DFT results

We ran optB88-vdW on PtTe (R3̄m) (+1.6% biaxial strain in the (0001) plane) and found that its min. optical phonon freq. at Γ (imag. as negative) is 82.72 cm⁻¹.
When AgNaSn₂Br₆ (R3) is calculated with HSE, the min. optical phonon freq. at Γ (imag. as negative) is 27.49 cm⁻¹.
We ran PET-MAD-S 1.6 (machine-learned potential) on SrAuZn₂Sn (Imm2) and found that its min. optical phonon freq. at Γ (imag. as negative) is 58.12 cm⁻¹.
We ran r²SCAN+rVV10 on TlCdFBr2 (P21/m) (+1% biaxial strain in the (001) plane) and found that its min. optical phonon freq. at Γ (imag. as negative) is 35.89 cm⁻¹.